Q: What does r2SCAN give for Na3VTe4 in No. 215?
A: The conventional cell volume (Z = 1) is 428.5 Å³.

Task: estimate the r2SCAN+D3(BJ)-ATM result for Sr2Ir in No. 225.
Answer: unit cell volume 369.2 Å³ and number of formula units Z 4

Task: estimate the r2SCAN result for ScPtAl in No. 194.
Answer: unit-cell volume 102.8 Å³ and number of formula units Z 2

Q: What does r2SCAN+rVV10 give for caoxite (CaC2O4·3H2O)?
A: The unit cell volume (32 atoms) is 308.5 Å³.

Task: estimate the r2SCAN result for KBeSb in No. 187.
Answer: volume of the unit cell (Z = 1) 83.58 Å³

Q: What does PBEsol give for Ga3Al2P4As in No. 160?
A: The volume of the unit cell (hexagonal axes, 30 atoms) is 622.2 Å³.

Task: estimate the r2SCAN+SOC result for KAgN2S6 in No. 160.
Answer: cell volume (hexagonal axes, 30 atoms) 669.5 Å³ and volume per atom 22.32 Å³

Task: estimate the r2SCAN+rVV10 result for K2Ag2TiSe4 in No. 21.
Answer: volume of the unit cell (Z = 2) 488.1 Å³